[HSEsol] Mg16Cd7SnTe8Se16 (Pm): volume of the unit cell = 1382 Å³, number of atoms in the cell = 48